First-principles data

compound; symmetry; method; result
Ta3O2; Aem2; r2SCAN+rVV10; magnetic moment per formula unit 0.00 μB
RbIn2NpCl6; #146; r2SCAN+U; net magnetic moment 4.0 μB/formula unit